Calculated properties

| Compound | Symmetry | System | Theory | MLIP-BTE average phonon linewidth normalized by frequency at 300 K [%] | MLIP-BTE fraction of phonon thermal conductivity arising from intermode tunneling at 300 K [%] | Relative contribution of four-phonon processes to the scattering of heat-carrying modes at 300 K, from the Boltzmann transport equation with a machine-learned potential [%] | Mean free path above which phonons carry half of the heat at 300 K (Boltzmann transport, machine-learned potential) [nm] |
|---|---|---|---|---|---|---|---|
| tetragonal Ag<sub>2</sub>FeSnSe<sub>4</sub> | I-42m, tetragonal | temperature: 300 | Boltzmann equation in PET-OMat, on a structure that the potential relaxed and DFT didn't | 6.33 | 8.30 | 30.8 | 50.0 |